Computed values

Task: estimate the r²SCAN+rVV10 result for GdRbSe2 (R-3m, rhombohedral).
Answer: vibrational entropy S_vib at T = 50 K 26.0 J/(mol K), vibrational entropy S_vib at T = 100 K 71.2 J/(mol K), vibrational entropy S_vib at T = 200 K 132.4 J/(mol K), vibrational entropy S_vib at T = 298 K 170.4 J/(mol K), vibrational entropy S_vib at T = 600 K 239.2 J/(mol K) and vibrational entropy S_vib at T = 1000 K 290.0 J/(mol K)

Q: What does r²SCAN+rVV10 give for PdRb2I2Br4 (I4/mmm, tetragonal)?
A: The vibrational entropy S_vib at T = 50 K is 119.7 J/(mol K), the vibrational entropy S_vib at T = 100 K is 236.7 J/(mol K), the vibrational entropy S_vib at T = 200 K is 378.0 J/(mol K), the vibrational entropy S_vib at T = 298 K is 464.4 J/(mol K), the vibrational entropy S_vib at T = 600 K is 619.2 J/(mol K) and the vibrational entropy S_vib at T = 1000 K is 733.5 J/(mol K).

Task: estimate the r²SCAN+rVV10 result for Cr(N2H5)2(SO4)2 (P-1).
Answer: vibrational entropy S_vib at T = 50 K 22 J/(mol K), vibrational entropy S_vib at T = 100 K 80 J/(mol K), vibrational entropy S_vib at T = 200 K 192 J/(mol K), vibrational entropy S_vib at T = 298 K 290 J/(mol K), vibrational entropy S_vib at T = 600 K 530 J/(mol K) and vibrational entropy S_vib at T = 1000 K 762 J/(mol K)

Q: What does DFT-r2SCAN give for Rh3Co3CaAs4 (P-6m2, hexagonal)?
A: The hull distance is 83 meV per atom, the cohesive energy (E_coh) is 4.48 eV per atom, the electronic DOS g(EF) is 0.46 per eV per atom, the band value of the electronic specific heat coefficient is 12.0 mJ/(mol K²) and the mass per unit volume is 8.44 g/cc.

Q: What does DFT-r2SCAN give for SnGaPt2 (Pnma, orthorhombic)?
A: The hull distance is 13 meV per atom, the cohesive energy (E_coh) is 5.01 eV per atom, the electronic DOS g(EF) is 0.35 per eV per atom, the band value of the electronic specific heat coefficient is 3.32 mJ/(mol K²), the mass per unit volume is 13.16 g/cc and the formation energy per atom including spin-orbit coupling is -0.612 eV per atom.

Q: What does DFT-r2SCAN give for AlGa3Zn3 (R-3, rhombohedral)?
A: The hull distance is 94 meV per atom, the cohesive energy (E_coh) is 2.27 eV per atom, the electronic DOS g(EF) is 0.33 per eV per atom, the band value of the electronic specific heat coefficient is 5.39 mJ/(mol K²) and the mass per unit volume is 6.45 g/cc.

Task: estimate the DFT-r2SCAN result for amorphous Ni82B6P6Si6 (remark: a learned potential made the glass).
Answer: vibrational entropy at room temperature 3.37 k_B per atom and energy of zero-point motion 42.0 meV per atom

Q: What does DFT-r2SCAN give for Zr2InGa (P4/mmm)?
A: The hull distance is 59 meV per atom, the cohesive energy (E_coh) is 4.67 eV per atom, the electronic DOS g(EF) is 0.57 per eV per atom, the band value of the electronic specific heat coefficient is 5.40 mJ/(mol K²) and the mass per unit volume is 7.51 g/cc.

Task: estimate the r²SCAN+U result for Fe2Ac3LiO9 (P-3m1, trigonal).
Answer: hull distance 29 meV per atom, electronic DOS g(EF) 0.08 per eV per atom, band value of the electronic specific heat coefficient 3.0 mJ/(mol K²), mass per unit volume 8.62 g/cc and formation energy per atom including spin-orbit coupling -2.764 eV per atom

Q: What does r²SCAN+rVV10 give for Cs5Sb2Br12 (C2/m)?
A: The hull distance is 78 meV per atom, the cohesive energy (E_coh) is 2.81 eV per atom, the electronic DOS g(EF) is 0.34 per eV per atom, the band value of the electronic specific heat coefficient is 15.4 mJ/(mol K²), the mass per unit volume is 3.41 g/cc and the formation energy per atom including spin-orbit coupling is -1.368 eV per atom.

Task: estimate the DFT-r2SCAN result for Au6In2Ga (P-3m1).
Answer: hull distance 75 meV per atom, cohesive energy (E_coh) 3.23 eV per atom, electronic DOS g(EF) 0.33 per eV per atom, band value of the electronic specific heat coefficient 7.02 mJ/(mol K²), mass per unit volume 12.9 g/cc and formation energy per atom including spin-orbit coupling -0.108 eV per atom

Task: estimate the DFT-r2SCAN result for AuPd5Ti2 (Pbam, orthorhombic).
Answer: hull distance 53 meV per atom, cohesive energy (E_coh) 4.72 eV per atom, electronic DOS g(EF) 0.79 per eV per atom, band value of the electronic specific heat coefficient 14.96 mJ/(mol K²), mass per unit volume 11.3 g/cc and formation energy per atom including spin-orbit coupling -0.570 eV per atom

Q: What does PET-OMAD-S (machine-learned potential) give for perovskite MgKF3?
A: The orientation-averaged linear thermal expansion coefficient αL(300 K) is 18.64 ppm/°C, the Grüneisen constant γ at room temperature is 1.431, the Cp(300 K) is 110.80 J/(mol K) and the standard entropy at 298.15 K is 125.25 J/(mol K).
When it is measured, the Grüneisen parameter is 1.6.

Q: What does PBEsol+DMFT give for a (0001) film of Ru4Co (about 11 Å thick ({111} on the underlying cubic axes))?
A: The Sommerfeld coefficient is 27.260 mJ/(mol K²).

Q: What does DFT-r2SCAN give for Al4Au3Ac2Ge (P-4m2, tetragonal)?
A: The hull distance is 0.0 meV per atom, the cohesive energy (E_coh) is 4.31 eV per atom, the electronic DOS g(EF) is 0.36 per eV per atom, the band value of the electronic specific heat coefficient is 8.5 mJ/(mol K²), the mass per unit volume is 9.38 g/cc and the formation energy per atom including spin-orbit coupling is -0.780 eV per atom.

Q: What does PBEsol+DMFT give for CuNiCo (P4/nmm, tetragonal)?
A: The Sommerfeld coefficient is 29.463 mJ/(mol K²).